Computed values

Ti5Se4(100) [I4/m]/MgTa2O6(101) [P42/mnm] was studied in r2SCAN+rVV10, where its shortest distance across equals 1.97 Å and its interface dipole equals -0.44 eV.
Tl2Pd2O7 (Fd-3m) was studied in r2SCAN, where its electrons per atom (filled shells, Tl 6s) equals 0.8, its band centre from the valence band top (filled shells, Tl 6s) equals -5.32 eV, its electrons per atom (filled shells, Tl 6p) equals 0.7, its band centre from the valence band top (filled shells, Tl 6p) equals -3.22 eV, its electrons per atom (filled shells, Pd 4d) equals 7.8 and its band centre from the valence band top (filled shells, Pd 4d) equals -3.66 eV.